Calculated properties

r2SCAN meta-GGA run on Al₉Rh₂La₃ [Immm, no. 71] finished: Al 3p orbital occupancy per atom = 2.1, occupied Al 3p band center relative to the Fermi level = -2.90 eV
r²SCAN with HSE06 band edges run on interface between HfSi₂ and GaSb (110) (remark: this method failed a lab check: a barrier's change between two contacts on one III–V crystal; this method failed a lab check: a barrier's change between two nitrides or other such compounds on Si or Ge) finished: Schottky barrier to the conduction band = 0.39 eV, Schottky barrier to the valence band = 0.15 eV
r²SCAN+rVV10 shifted to the HSE06 gap run on C₁₅H₃₀O₄ [P1, no. 1] finished: 589 nm refractive index along an indicatrix axis inclined at 41° to b = 1.60, refractive index n at 43° from [100] (λ = 589 nm) = 1.60, n at 589 nm along the indicatrix axis 32° from the crystallographic c axis = 1.62
r²SCAN+U run on MoTlLiF₆ [C2, no. 5] finished: unsigned on-site spin magnetic moment (Mo, w/ SOC) = 1.09 μ_B, net μ_spin (SOC) = 2.00 μB per formula unit